Q: What does r2SCAN+rVV10 give for the (210) surface of Ba4HfAs4 (P42/nmc) (ending in Ba (out of BaAs) over As (out of BaAs), Ba (out of BaAs), As (out of BaAs), Ba (out of BaAs), Hf, As (out of BaAs) and BaAs, from the bulk band edges)?
A: The valence band maximum below the vacuum level is 3.0 eV.

Task: estimate the r2SCAN+rVV10 result for W3MoS8 (P-6m2).
Answer: specific heat capacity at room temperature 0.279 kJ/(kg K)

Q: What does GW (G₀W₀@r2SCAN) give for TiRuO3 (R3c)?
A: The calculated min. direct gap is 0.987 eV.

Q: What does DFT (PBE) give for chalcopyrite copper iron sulfide?
A: The ΔH_f is -0.4 eV/atom.
In experiments on it, the formation enthalpy is -45.5 kcal/mol, or -0.493 eV/atom (298 K).

Task: estimate the r2SCAN meta-GGA result for Na2PaS6Ti2 (#12).
Answer: Fermi-level density of states 0.22 per eV per atom

Task: estimate the r2SCAN meta-GGA result for AlCLaY2 (#123).
Answer: C11 157 GPa, C12 42.6 GPa, C13 27.0 GPa, C33 134 GPa, C44 46.7 GPa and C66 62.2 GPa

Q: What does PBEsol+DMFT give for NbW2 (#63)?
A: The max. long-lived d moment (PM state) is 0.040 Bohr magnetons, the maximum instantaneous local moment of a d shell is 1.704 Bohr magnetons and the quasiparticle mass enhancement is 1.026.

Q: What does r2SCAN meta-GGA give for La3O8PbV (#63)?
A: The calculated smallest same-k valence-to-conduction gap with SOC is 3.07 eV.

Q: What does r2SCAN+rVV10 shifted to the HSE06 gap give for Cr2Rb2Se6Sn (#12)?
A: The n_∞ is 2.67, the high-frequency dielectric constant is 7.14, the real part of the complex refractive index at 589 nm is 3.36, the Δn(λ → ∞) is 0.362, the optical anisotropy Δn (589 nm) is 1.006 and the direct optical absorption onset E_onset at 1 μm⁻¹ is 2.06 eV.

Q: What does HSE06 hybrid DFT give for F on O's site in Sr3CaO4 (Cmmm) (site 4i at 0 0.26 0)?
A: The (+/0) charge transition level above the VBM is 4.79 eV and the (+/0) charge transition level below the CBM is 0.02 eV.

Task: estimate the r2SCAN+rVV10 with HSE06 band edges result for the BP (110)/HfS2 (0001) heterojunction.
Answer: barrier height for holes going from the film to the substrate 0.83 eV and barrier height for electrons going from the substrate to the film 0.94 eV

Task: estimate the diffusion Monte Carlo on cohesion (with LDA's fixed nodes, against r2SCAN) result for beta-K2SO4-type Cs2SeO4 (Pnma).
Answer: change in cohesive energy on going from DFT to diffusion QMC 0.03 eV/atom